DFT results

Crystal & Symmetry & Functional & Remark & Result \\
\hline
LaNaO$_{6}$Pb$_{2}$ & P4/mmm, tetragonal & DFT (PBEsol) & - & unit cell volume (10 atoms) 149.3 Å³; volume per atom 14.93 Å³ \\
BaGe$_{2}$Y & P2$_{1}$/m, monoclinic & DFT (r2SCAN) & - & unit cell volume (Z = 2) 216.8 Å³ \\
AgAuNa$_{2}$Te$_{2}$ & P-6m2, hexagonal & MS0 & - & unit cell volume 158.4 Å³; number of formula units Z 1 \\
Fe$_{8}$GeTi$_{3}$ & R3m, rhombohedral & DFT (r2SCAN) & - & cell volume (hexagonal axes) 474.1 Å³; number of formula units Z 3 \\
Ga$_{2}$STe & P-6m2, hexagonal & r2SCAN+rVV10 & - & volume of the conventional unit cell 206.0 Å³; number of formula units Z 2 \\
IrPt$_{2}$ & Immm, orthorhombic & r2SCAN+rVV10 & - & volume of the conventional unit cell (6 atoms) 88.58 Å³; volume per atom 14.76 Å³ \\
LaOsRuSi$_{2}$ & I-4m2, tetragonal & DFT (r2SCAN) & - & conventional cell volume 179.3 Å³; number of formula units Z 2 \\
F$_{4}$Ni$_{3}$O$_{2}$ & Pmn2$_{1}$, orthorhombic & DFT (PBE) & not the ground state & unit-cell volume (18 atoms) 187.7 Å³ \\
La$_{2}$Pt & R-3m, rhombohedral & DFT (r2SCAN) & - & conventional cell volume (hexagonal axes) 301.9 Å³; number of atoms in the cell 9 \\
NbNiPZr & P2$_{1}$/m, monoclinic & DFT (r2SCAN) & - & unit cell volume (Z = 2) 124.1 Å³ \\
cubic BZO & - & DFT-LDA & - & unit cell volume 71.34 Å³; number of formula units Z 1; volume per atom 14.27 Å³ \\
Au$_{4}$Ca$_{4}$GeSi$_{3}$ & R3, rhombohedral & DFT-LDA & - & cell volume (hexagonal axes) 774.5 Å³; number of formula units Z 3 \\
ordered NiSb$_{0.5}$As$_{0.5}$ & Pmmn, orthorhombic & DFT (r2SCAN) & - & unit-cell volume (8 atoms) 124.8 Å³ \\
LuO$_{8}$Ta$_{2}$Y & P2, monoclinic & vdW-DF-cx & - & conventional cell volume (12 atoms) 144.0 Å³; volume per atom 12.00 Å³ \\
In2GaAl3N6 & P3m1 & PET-MAD-S 1.6 (machine-learned potential) & - & conventional cell volume (Z = 1) 146.6 Å³ \\
Li2US3 & C2/m & hybrid DFT (HSE06) & - & unit cell volume 482.4 Å³; number of formula units Z 4; volume per atom 20.10 Å³ \\
Co$_{2}$CuLi$_{2}$O$_{6}$ & C2/m, monoclinic & r2SCAN+U & - & volume of the conventional unit cell 197.8 Å³; number of formula units Z 2 \\
SnGeSiN4 & Cm & DFT (r2SCAN) & - & unit-cell volume (Z = 4) 291.5 Å³; volume per atom 10.41 Å³ \\
Al$_{3}$AsP$_{2}$ & P3m1, trigonal & PET-OMAD-S (machine-learned potential) & - & unit cell volume 127.4 Å³; number of atoms in the cell 6 \\
Te$_{7}$Y$_{5}$ & C2/m, monoclinic & r2SCAN+rVV10 & - & conventional cell volume (Z = 2) 764.4 Å³; volume per atom 31.85 Å³ \\
MgS$_{2}$Se$_{2}$Zn$_{3}$ & R3m, rhombohedral & hybrid DFT (HSE06) & - & volume of the unit cell (hexagonal axes) 431.6 Å³; number of formula units Z 3 \\
Cu$_{2}$O (dicopper oxide) & Pn-3m, cubic & DFT (PBEsol) & - & volume of the unit cell (Z = 2) 75.29 Å³ \\
RePt2Ag & R-3m & DFT (r2SCAN) & - & volume of the conventional unit cell (hexagonal axes, Z = 3) 185.2 Å³ \\
CsScSe$_{2}$ & R-3m, rhombohedral & DFT (PBEsol) & - & unit cell volume (hexagonal axes, Z = 3) 338.1 Å³ \\
B$_{4}$CoFeNi$_{2}$ & Pm, monoclinic & DFT-LDA & - & cell volume (Z = 1) 60.30 Å³ \\
PbHfO3 & Imma & DFT (PBE) & - & unit cell volume (20 atoms) 285.2 Å³ \\
La3AgO6 & P2/m & SevenNet-0+D3(BJ) (machine-learned potential) & - & unit cell volume (Z = 1) 154.0 Å³ \\
Fe$_{2}$Mn$_{2}$Pd$_{3}$ & R3m, rhombohedral & DFT (PBEsol) & not the ground state & unit cell volume (hexagonal axes, Z = 3) 284.2 Å³ \\
N$_{2}$VZr$_{3}$ & Amm2, orthorhombic & DFT (PBEsol) & - & volume of the conventional unit cell 171.4 Å³; number of formula units Z 2 \\
CoIr$_{2}$NiSi$_{2}$ & P3m1, trigonal & DFT (r2SCAN) & - & unit-cell volume 145.0 Å³; number of formula units Z 2 \\
MgSSe$_{4}$Zn$_{4}$ & R3m, rhombohedral & GAM & - & cell volume (hexagonal axes) 735.4 Å³; number of formula units Z 3; volume per atom 24.51 Å³ \\
CdCuLa$_{2}$Si$_{2}$ & P-6m2, hexagonal & MACE-MPA-0 (machine-learned potential) & - & cell volume V (6 atoms) 140.5 Å³ \\